Computed values

VMn$_{3}$Al$_{2}$ (R$\bar{3}$c); DFT (PBE) (remark: another spin order may be lower); total spin moment: 3.92 μB/formula unit
Fe$_{6}$SiGe$_{2}$ (P$\bar{6}$2m); WC; total spin moment: 12.23 μB/formula unit
Mg6MnO8 (Fm-3m); r2SCAN meta-GGA; total spin moment: 0.00 μB/formula unit
Cd$_{2}$Mn$_{2}$SeTe$_{3}$ (P3m1); HSE06 hybrid DFT (remark: another spin order may be lower); total spin moment: 10.0 μB/formula unit
Cu$_{24}$Ta$_{7}$PSe$_{32}$ (P$\bar{4}$3m); r2SCANh; total spin moment: 0.00 μB/formula unit
K$_{2}$V$_{5}$O$_{10}$ (C2/m); r2SCAN+U; total spin moment: 7.00 μB/formula unit
Na2CrS2 (Cmc21); r2SCAN meta-GGA; total spin moment: 0.00 μB/formula unit
Li4SiS4 (P42/nmc); DFT (PBEsol); total spin moment: 0.00 μB/formula unit
alpha-BaZr(PO4)2 (C2/m); r2SCAN meta-GGA; total spin moment: 0.00 μB/formula unit
VSb2 (I4/mcm); r2SCAN meta-GGA; total spin moment: 0.00 μB/formula unit
CsHf$_{8}$Nb$_{8}$Si$_{16}$Sb$_{9}$Te$_{7}$ (Cm); r2SCAN+rVV10; total spin moment: 0.00 μB/formula unit
Rb$_{3}$Pu$_{2}$HfTe$_{6}$ (C2/m); r2SCAN+rVV10; total spin moment: 11.00 μB/formula unit
Pb$_{3}$HfO$_{8}$ (C2/c); HSE06 hybrid DFT; total spin moment: 0.00 μB/formula unit
TbIrGa$_{3}$ (Pm$\bar{3}$m); r2SCAN meta-GGA (remark: 4f moments left out); total spin moment: 0.00 μB/formula unit
Lu$_{3}$ZrHgTl$_{3}$ (P4mm); r2SCAN meta-GGA (remark: the magnetic order is undecided); total spin moment: 0.25 μB/formula unit
Ti$_{2}$I$_{3}$Cl (Pmn2$_{1}$); r2SCAN+U+rVV10; total spin moment: 0.00 μB/formula unit
iron(II) bromide (P$\bar{3}$m1); HSE06 hybrid DFT (remark: in its own antiferromagnetic order); total spin moment: 0.00 μB/formula unit
Ti2AlC MAX phase (P63/mmc); DFT (PBE); total spin moment: 0.00 μB/formula unit
Zr3W3Sb4Te10 (R3m); r2SCAN+rVV10; total spin moment: 0.00 μB/formula unit
CsTl2OsCl8 (P2/m); r2SCAN+rVV10; total spin moment: 0.00 μB/formula unit
Ti$_{3}$Mo$_{2}$Co (P4/mmm); r2SCAN meta-GGA; total spin moment: 0.19 μB/formula unit
Ce2RuBiO6 (P4/mmm); DFT (PBEsol) (remark: doubtful; another spin order may be lower); total spin moment: 1.35 μB/formula unit
Co$_{4}$PdPt$_{3}$ (P$\bar{6}$m2); rSCAN (remark: another spin order may be lower); total spin moment: 9.24 μB/formula unit
Fe$_{5}$Hg (Cmmm); HSE06 hybrid DFT (remark: another spin order may be lower); total spin moment: 14.74 μB/formula unit
BaRhSn (P6$_{3}$/mmc); r2SCAN meta-GGA; total spin moment: 0.00 μB/formula unit
Na$_{3}$CrSiCO$_{7}$ (P2$_{1}$/m); HISS (remark: other calculations of this phase find no net moment); total spin moment: 3.00 μB/formula unit
BaLaO (P4/nmm); r2SCAN+rVV10 (remark: the magnetic order is undecided); total spin moment: 0.69 μB/formula unit
copper manganese tin selenide (Amm2); HSE06 hybrid DFT (remark: another spin order may be lower); total spin moment: 4.82 μB/formula unit
CrRu$_{2}$In (R$\bar{3}$m); HSE06 hybrid DFT (remark: not the ground state); total spin moment: 0.49 μB/formula unit
ZrNb3CrN5 (Imm2); WC (remark: another spin order may be lower); total spin moment: 1.63 μB/formula unit
mercurous tungstate (P2/c); r2SCAN+rVV10; total spin moment: 0.00 μB/formula unit
LiMn$_{8}$O$_{16}$ (P1); r2SCAN meta-GGA (remark: another spin order may be lower); total spin moment: 24.98 μB/formula unit